Ge2As2Te5 (P-3m1)
functional: vdW-DF3-opt2
magnetic moment per formula unit: 0.00 μB

Cr1 H2 Sc1 (Pmmm, orthorhombic)
functional: GGA-PBEsol
remark: another spin order may be lower
net moment: 2.14 μB/formula unit

K2BrCl (R-3m)
functional: r²SCAN+rVV10
net magnetic moment: 0.00 μB per formula unit

Al1 Co1 Fe1 Ga1 Nb2 Ni2 (Pmm2, orthorhombic)
functional: GGA-PBEsol
remark: another spin order may be lower
magnetic moment: 1.67 μB per formula unit

Co3 S5 Ti1 (P$\bar{3}$m1, trigonal)
functional: r²SCAN+rVV10
remark: the magnetic order is undecided
net moment per formula unit: 0.58 μB

L10 NbIr
functional: GGA-PBE
magnetic moment per formula unit: 0.00 μB

ZnAl$_2$Se$_4$ (zinc aluminum selenide) (I$\bar{4}$, tetragonal)
functional: HSE06+D3
magnetic moment: 0.00 μB/formula unit

B1 Hf3 Pb1 (Pm$\bar{3}$m, cubic)
functional: r²SCAN
net moment: 0.00 μB/formula unit

As4 Rh1 (I222, orthorhombic)
functional: r²SCAN+rVV10
total magnetic moment: 0.00 μB/formula unit

Lu1 Ru1 (Pm$\bar{3}$m, cubic)
functional: r²SCAN
total spin moment: 0.00 μB/formula unit

In2 N7 Ti8 (P$\bar{6}$m2, hexagonal)
functional: LDA
net moment per formula unit: 0.00 μB

Cu2Sb-type dimanganese antimonide
functional: GGA-PBE
magnetic moment: 1.34 μB/formula unit

Cu1 Sb1 Te1 (C2/m, monoclinic)
functional: vdW-DF3-opt2
magnetic moment: 0.00 μB per formula unit

TiTaN3 (R3c)
functional: r²SCAN
total spin moment: 0.00 μB per formula unit

Co1 Ge1 Se3 (P4$_2$/mcm, tetragonal)
functional: r²SCAN
net moment: 0.00 μB/formula unit

Hg1 Li1 Lu1 Te3 (R3m, rhombohedral)
functional: r²SCAN+rVV10
net magnetic moment: 0.00 μB/formula unit

MgTb (Pm-3m)
functional: mBEEF
remark: other calculations of this phase find no net moment
net magnetic moment: 6.46 μB per formula unit

Ba1 O6 Te1 Ti1 (P312, trigonal)
functional: GGA-PBE
total magnetic moment: 0.00 μB per formula unit

Cl4 H2 K6 Ni1 O12 Pt1 S4 (Cm, monoclinic)
functional: r²SCAN
magnetic moment: 0.00 μB per formula unit

C1 Cr6 N3 (P1, triclinic)
functional: r²SCAN
magnetic moment per formula unit: 0.00 μB

Al1 H1 Se1 (P3m1, trigonal)
functional: r²SCAN+rVV10
net magnetic moment per f.u.: 0.00 Bohr magnetons

columbite-type magnesium metaniobate
functional: HSE
magnetic moment: 0.00 μB/formula unit

Cu2Mg(BO3)2 (Pnnm)
functional: r²SCAN
net magnetic moment per f.u.: 0.00 Bohr magnetons

O4 Pa1 Sb1 (Pna2$_1$, orthorhombic)
functional: r²SCAN
net magnetic moment: 0.00 μB per formula unit

Ge1 V5 (Cmmm, orthorhombic)
functional: r²SCAN
total magnetic moment per formula unit: 0.00 μB

Cu2 Mn1 Pt1 (P4/mmm, tetragonal)
functional: LDA
net magnetic moment: 4.45 μB/formula unit

Ce1 Cu1 P2 Zn1 (P3m1, trigonal)
functional: GGA-PBE
remark: other calculations of this phase find no net moment
net magnetic moment: 0.95 μB per formula unit

Ca1 Co1 O8 S2 (C2/m, monoclinic)
functional: PBEsol+SOC
remark: other calculations of this phase find no net moment
total spin moment: 3.00 μB/formula unit

Cl1 I3 Pa1 (C2/m, monoclinic)
functional: r²SCAN+rVV10
total spin moment per formula unit: 0.00 μB

In3 Mo2 Nb1 S6 (P$\bar{6}$2m, hexagonal)
functional: vdW-DF3-opt2
net magnetic moment: 0.00 μB per formula unit

PtPdFe2 (C2/m)
functional: GGA-PBEsol
remark: another spin order may be lower
magnetic moment: 6.31 μB per formula unit

Ca6 Ni16 Si7 (R3m, rhombohedral)
functional: r²SCAN
magnetic moment per formula unit: 0.00 μB